DFT results

Formula; Symmetry; Method; Result
Mn3Al5; #123; r²SCAN; "shear modulus 61 GPa; Young's modulus 154 GPa"
AuP2; #65; r²SCAN; "shear modulus 23.2 GPa; Young's modulus 64.4 GPa; Poisson ratio 0.39; density 7.50 g/cm³; hydrostatic bulk modulus 93.8 GPa; universal anisotropy index 8.8"
WPd4Pt; #10; r²SCAN; "shear modulus 81.6 GPa; Young's modulus 218 GPa; Poisson ratio 0.34; density 14.8 g/cm³; hydrostatic bulk modulus 223 GPa; universal anisotropy index 1.0"
Sr2Ir4ZnGe3; #115; r²SCAN; "shear modulus 54.4 GPa; Young's modulus 144 GPa; Poisson ratio 0.33; density 10.9 g/cm³; hydrostatic bulk modulus 137 GPa; universal anisotropy index 0.10"